Calculated properties

Fe2Si (space group P-3m1, #164), dilute B replacing Si by r²SCAN -> enthalpy of dissolution per solute atom at saturation 1.92 eV, volume change ΔV -2.6 Å³ per solute atom
Zn3Zr3N (space group Fd-3m, #227), Fe in dilute solid solution by r²SCAN (remark: it replaces Zn) -> enthalpy of dissolution per solute atom at saturation 0.42 eV, volume change ΔV -0.6 Å³ per solute atom, solute magnetic moment 2.8 μB
In4La3Ge (space group I4/mcm, #140), Sb in dilute solid solution by r²SCAN (remark: it replaces Ge) -> enthalpy of dissolution per solute atom at saturation 0.03 eV, volume change ΔV 8.5 Å³ per solute atom
Cu3Au-type Pt3Ni, Al in dilute solid solution by r²SCAN (remark: it replaces Ni) -> enthalpy of dissolution per solute atom at saturation 0.15 eV, volume change ΔV 1.5 Å³ per solute atom
W3Ti (space group Fm-3m, #225), V in dilute solid solution by r²SCAN (remark: it replaces Ti) -> enthalpy of dissolution per solute atom at saturation -0.11 eV, volume change ΔV -2.4 Å³ per solute atom
Pd4S (space group P-421c, #114), Si in dilute solid solution by r²SCAN (remark: it replaces S) -> enthalpy of dissolution per solute atom at saturation 0.23 eV, volume change ΔV -0.9 Å³ per solute atom
PdCaSi (space group P21/c, #14), As in dilute solid solution by r²SCAN (remark: it replaces Si) -> enthalpy of dissolution per solute atom at saturation 1.26 eV, volume change ΔV 3.4 Å³ per solute atom
half-Heusler AuMnSb, Al in dilute solid solution by r²SCAN (remark: it replaces Sb) -> enthalpy of dissolution per solute atom at saturation 0.00 eV, volume change ΔV -8.3 Å³ per solute atom